First-principles data

compound	space group	functional	remark	result
HfZr₃Se₈	No. 215	SevenNet-l3i5 (machine-learned potential)	-	unit cell volume (12 atoms) 291.6 Å³; volume per atom 24.30 Å³
InGaAlP₃	No. 36	DFT (PBEsol)	-	unit cell volume 524.8 Å³; number of formula units Z 4; volume per atom 21.87 Å³
A-type Y₂O₃	No. 164	RPBE	-	unit cell volume (5 atoms) 70.77 Å³; volume per atom 14.15 Å³
BiBO₃	No. 167	r2SCAN+rVV10	-	unit cell volume (hexagonal axes) 387.9 Å³; number of formula units Z 6
CoNi2	C2/c	MACE-MPA-0 (machine-learned potential)	-	unit cell volume (12 atoms) 131.5 Å³
Ta3SeI7	P63mc	PET-MAD-S 1.6+D3(BJ) (machine-learned potential)	-	unit cell volume (22 atoms) 677.4 Å³
Y₄CoNi₃Sn₂	No. 8	DFT (r2SCAN)	-	unit cell volume 402.9 Å³; number of atoms in the cell 20; volume per atom 20.14 Å³
In₂GaAlAs₄	No. 160	MACE-MPA-0 (machine-learned potential)	-	unit cell volume (hexagonal axes) 637.1 Å³; number of formula units Z 3
InGaN₂	No. 156	PET-OMat-S+D3(BJ) (machine-learned potential)	-	unit cell volume 54.43 Å³; number of formula units Z 1; volume per atom 13.61 Å³
In₂AlN₂P	No. 156	DFT (r2SCAN)	-	unit cell volume 202.1 Å³; number of formula units Z 2
YTiSi	P4/nmm	r2SCAN+rVV10	-	unit cell volume (6 atoms) 123.2 Å³; volume per atom 20.53 Å³
Rb4ZnPAs	R3m	revPBE+D3(BJ)	-	unit cell volume (hexagonal axes) 835.6 Å³; number of formula units Z 3
ZnSe	-	r2SCAN+rVV10	-	unit cell volume (8 atoms) 179.9 Å³
CoNi₄Al₅	No. 156	DFT (r2SCAN)	doubtful	unit cell volume 125.5 Å³; number of formula units Z 1
TiSSe	No. 156	PBE+D3(BJ)	-	unit cell volume 57.96 Å³; number of atoms in the cell 3; volume per atom 19.32 Å³
Zr₆NiGe₂	No. 189	GAM	-	unit cell volume 178.2 Å³; number of formula units Z 1
LiSr₂ReO₆	No. 148	DFT (r2SCAN)	-	unit cell volume (hexagonal axes) 365.4 Å³; number of atoms in the cell 30; volume per atom 12.18 Å³
Mo₃FeAl₂C₂	No. 8	DFT (PBEsol)	-	unit cell volume 198.4 Å³; number of formula units Z 2
SrHgSn	P63mc	hybrid DFT (HSE06)	-	unit cell volume 174.8 Å³; number of atoms in the cell 6; volume per atom 29.13 Å³
Y₂Re₂AlSb	No. 38	DFT (r2SCAN)	-	unit cell volume 252.2 Å³; number of atoms in the cell 12
L12 LuGa₃	-	DFT (PBEsol)	-	unit cell volume 70.99 Å³; number of formula units Z 1
L-Mg₂NF	-	hybrid DFT (HSE06)	-	unit cell volume (Z = 4) 174.9 Å³
β-Cs₂SO₄	-	HSEsol	-	unit cell volume (Z = 4) 551.0 Å³
C15 NbCo₂	No. 227	SevenNet-0 (machine-learned potential)	-	unit cell volume 307.8 Å³; number of atoms in the cell 24; volume per atom 12.82 Å³
B20 CoGe	P213	DFT (PBEsol)	-	unit cell volume 95.34 Å³; number of formula units Z 4; volume per atom 11.92 Å³
NbV₂Sb	No. 131	DFT (r2SCAN)	-	unit cell volume 130.0 Å³; number of formula units Z 2; volume per atom 16.25 Å³
Y₂NpS₃	No. 139	DFT (r2SCAN)	-	unit cell volume (12 atoms) 258.5 Å³
BaAu₅	No. 191	DFT (PBE)	-	unit cell volume (6 atoms) 137.0 Å³
HfTi₄N₅	No. 12	SevenNet-l3i5 (machine-learned potential)	-	unit cell volume 201.1 Å³; number of formula units Z 2
KCoO2	P21/c	r2SCAN+U+rVV10	-	unit cell volume 254.9 Å³; number of formula units Z 4; volume per atom 15.93 Å³
CdSe	P63/mmc	hybrid DFT (HSE06)	-	unit cell volume (Z = 2) 93.25 Å³
rhombohedral graphite (C)	R-3m	rev-vdW-DF2	-	unit cell volume (hexagonal axes, 6 atoms) 52.06 Å³; volume per atom 8.676 Å³